At the DFT-r2SCAN level, the copper(II) selenide (001) surface (space group Cmcm) shows a ΔE_H* (r2SCAN) of -0.06 eV, a r2SCAN E$_{ad}$(CO) of -0.53 eV and a r2SCAN adsorption energy of H relative to that of CO of 0.46 eV.